Calculated properties

Within LDA, PaRhIr2Au2 [No. 12] is found to have a unit cell volume of 781.9 Å³ and a number of formula units Z of 8.